## In2ZnSnN4 (indium zinc tin nitride) (Pm)
MACE-MPA-0 (machine-learned potential) results
volume of the conventional unit cell (8 atoms): 120.6 Å³

## CrGe4 (chromium germanide) (Im-3m)
HISS results
cell volume: 187.0 Å³
number of atoms in the cell: 10